First-principles data

- antiperovskite Sc3PbB: r²SCAN plasma frequency 1.34 eV, rms Fermi velocity 2.43 ×10⁵ m/s, resistivity times mean free path 71.5 ×10⁻¹⁶ Ω m²
- TiV3O8 (#1): r²SCAN+U shifted to the HSE06 gap calculated onset above band gap 0.48 eV, onset of direct absorption at 10 per μm 2.42 eV, direct absorption at 589 nm 0.00 per μm, efficiency of an ideal solar cell 0.5 μm thick by direct absorption 11.4 %
- SrTaAsO6 (#149): MACE-MPA-0 (machine-learned potential) lowest optical phonon at the zone centre (negative if imaginary) 88.36 cm⁻¹
- Mg2CoRh9 (P4/mmm): r²SCAN states at the Fermi level per eV per atom of its element (Co 3d) 1.22, states at the Fermi level per eV per atom of its element (Rh 4d) 0.94
- Ag2ScInO4 (P-3m1), F on O's site, site 2d at 1/3 2/3 0.08: HSE06 transition level above valence band (+1/0) 2.13 eV, transition level below conduction band (+1/0) 0.05 eV
- La2Mg6Ge3 (#189): r²SCAN quadrupole coupling size (Ge) 11.5 MHz, highest NQR line (Ge) 1.88 MHz
- Pm-3m barium stannate (100) covered by F-43m indium antimonide (100): r²SCAN+rVV10 with HSE06 band edges valence offset (film less substrate) 2.83 eV, conduction offset (film less substrate) 0.33 eV
- BiCuOSe(102) slab (#129), CuO-terminated, with Se beneath, from the bulk band edges: HSE06 surface ionization energy 4.95 eV
- C23H16 (P-1): r²SCAN+rVV10 electron mass (at 8° from [1−10]) 1.6 m_e, electron mass (at 13° from [110]) 5.9 m_e, electron mass (at 12° from the normal to the ab plane) 14 m_e
- Pb5AuCl12 (#12): r²SCAN+rVV10 electrons per atom (filled shells, Pb 6s) 2.0, band centre from the valence band top (filled shells, Pb 6s) -6.89 eV, electrons per atom (filled shells, Pb 6p) 1.2, electrons per atom (filled shells, Au 5d) 9.3, band centre from the valence band top (filled shells, Au 5d) -3.28 eV, electrons per atom (filled shells, Cl 3p) 5.4
- SrIn2SnO6 (#148): MACE-MPA-0 (machine-learned potential) lowest optical phonon at the zone centre (negative if imaginary) 95.12 cm⁻¹
- Rb8Ru3O8 (C2/m): r²SCAN+rVV10 magnetisation 0.052 T, spin polarisation at Fermi level -100 %